r2SCANh gives GeS2 (germanium disulfide) (space group I-42d, tetragonal) a volume of the conventional unit cell (12 atoms) of 289.1 Å³.

DFT (r2SCAN) predicts that Cs2ZrO3 (space group Cmcm) has a conventional cell volume of 522.5 Å³ and a number of atoms in the cell of 24.

rigid-ion Morse (force field) predicts that alpha-PbO2-type SnO2 (space group Pbcn) has a cell volume V of 142.2 Å³ and a number of atoms in the cell of 12.

DFT (r2SCAN) predicts that VCr6 intermetallic (space group C2/m, monoclinic) has a cell volume V of 160.4 Å³ and a number of formula units Z of 2.

hybrid DFT (HSE06) predicts that Pb5S4Se (space group R-3m, rhombohedral) has a unit cell volume (hexagonal axes, 30 atoms) of 813.5 Å³.

rev-vdW-DF2 predicts that hafnium zirconium platinum selenide (HfZr2PtSe8) (space group C2/m, monoclinic) has a cell volume of 1162 Å³, a number of formula units Z of 4 and a volume per atom of 24.20 Å³.

DFT (PBE) gives α-gallium phosphate (space group P3_121, trigonal) a volume of the unit cell (Z = 3) of 243.5 Å³.

DFT (PBE) predicts that zinc-blende silicon carbide has a cell volume of 83.79 Å³ and a number of formula units Z of 4.

DFT (PBEsol) gives GaInB2As4 (space group Cm, monoclinic) a volume of the conventional unit cell (16 atoms) of 300.3 Å³ and a volume per atom of 18.77 Å³.

PET-MAD-S 1.6 (machine-learned potential) predicts that A-type Y2O3 (space group P-3m1) has a unit cell volume of 67.94 Å³ and a number of atoms in the cell of 5.

DFT (r2SCAN) predicts that VW2B2 (space group P4/mbm) has a unit-cell volume (Z = 2) of 108.1 Å³.

DFT (r2SCAN) predicts that Tl3PO4 (thallium(I) phosphate) (space group P6_3, hexagonal) has a unit cell volume (16 atoms) of 317.1 Å³.

DFT (PBE) predicts that K2Hg3Ge2Te8 (space group C2) has a conventional cell volume (30 atoms) of 1167 Å³.

r2SCAN+rVV10 gives hafnium zirconium oxide (HfZr3O) (space group R3, rhombohedral) a unit cell volume (hexagonal axes, Z = 9) of 842.9 Å³.

DFT (r2SCAN) gives GdIn3 (space group Pm-3m) a unit cell volume (4 atoms) of 99.36 Å³ and a volume per atom of 24.84 Å³.

DFT (r2SCAN) predicts that MgH2F6 (space group C2/c) has a unit-cell volume (36 atoms) of 378.7 Å³.

DFT (r2SCAN) predicts that SrZn3In intermetallic (space group I4mm, tetragonal) has a volume of the unit cell of 220.5 Å³ and a number of atoms in the cell of 10.

DFT (r2SCAN) predicts that matlockite-type SrFCl (space group P4/nmm, tetragonal) has a cell volume (6 atoms) of 118.9 Å³.

r2SCAN+U predicts that Na2MgMn2O6 (space group C2/m) has a volume of the conventional unit cell (Z = 2) of 237.8 Å³ and a volume per atom of 10.81 Å³.

DFT (r2SCAN) gives strontium nickel scandium selenide (SrNiScSe3) (space group Cmcm, orthorhombic) a volume of the unit cell (Z = 4) of 539.0 Å³.

PBE+D3(BJ) predicts that Bi4S3Te3 (space group C2/m, monoclinic) has a volume of the conventional unit cell of 606.8 Å³, a number of atoms in the cell of 20 and a volume per atom of 30.34 Å³.

DFT (r2SCAN) predicts that Mo6Fe11C5 (space group C2/m) has a conventional cell volume of 491.9 Å³ and a number of atoms in the cell of 44.

r2SCAN+rVV10 predicts that CsHBr2 (space group Immm) has a unit cell volume (8 atoms) of 297.7 Å³ and a volume per atom of 37.21 Å³.

mBEEF predicts that strontium calcium tin oxide (SrCaSn3O8) (space group Cm, monoclinic) has a cell volume V of 380.3 Å³ and a number of atoms in the cell of 26.